{"formula": "KGdBeSe3", "sg": "Cmcm", "xc": "r2SCAN+rVV10", "net spin moment [μB per atom]": 0.0}
{"formula": "Ba3Fe2Ta6O21", "sg": "C2/c", "xc": "r2SCAN+U", "net spin moment [μB per atom]": 0.0}
{"formula": "monoclinic dicopper tin trisulfide", "xc": "r2SCAN+rVV10", "net spin moment [μB per atom]": 0.0}
{"formula": "KNp2Te6", "sg": "Immm", "xc": "r2SCAN meta-GGA", "net spin moment [μB per atom]": 0.8}
{"formula": "ScTaC", "sg": "P-3m1", "xc": "DFT (PBEsol)", "net spin moment [μB per atom]": 0.0}
{"formula": "PbBi2O4", "sg": "R-3m", "xc": "HSE06+D3", "net spin moment [μB per atom]": 0.0}
{"formula": "Cs3InS3", "sg": "C2/m", "xc": "r2SCAN+rVV10", "net spin moment [μB per atom]": 0.0}
{"formula": "Y2Ni8P", "sg": "Amm2", "xc": "r2SCAN meta-GGA", "net spin moment [μB per atom]": 0.1}
{"formula": "HfVI6", "sg": "C2/m", "case": "-0.75% biaxial strain in the (0001) plane", "xc": "DFT-LDA", "net spin moment [μB per atom]": 0.0}
{"formula": "BaCuAmS3", "sg": "Cmcm", "xc": "r2SCAN meta-GGA", "net spin moment [μB per atom]": 1.0}
{"formula": "RePd2", "sg": "P-3m1", "xc": "r2SCAN meta-GGA", "net spin moment [μB per atom]": 0.0}
{"formula": "ScRhNi2", "sg": "P4/mmm", "xc": "r2SCAN+rVV10", "net spin moment [μB per atom]": 0.3}
{"formula": "Zr2Mn4Al3C3", "sg": "C2/c", "xc": "r2SCAN meta-GGA", "net spin moment [μB per atom]": 0.0}
{"formula": "Ir7Pt", "sg": "Fm-3m", "xc": "r2SCAN+rVV10", "net spin moment [μB per atom]": 0.0}
{"formula": "RbCrSnSe4", "sg": "P1", "case": "P1 order with 67% unlike pairs", "xc": "MGGAC", "net spin moment [μB per atom]": 0.4}
{"formula": "CdGe2Se2", "sg": "P-3m1", "xc": "r2SCAN+rVV10", "net spin moment [μB per atom]": 0.0}